ZrPt2Ga (space group P63/mmc) by GGA-PBEsol → frequency of the lowest Γ-point optical mode (negative values denote imaginary frequencies) 63.89 cm⁻¹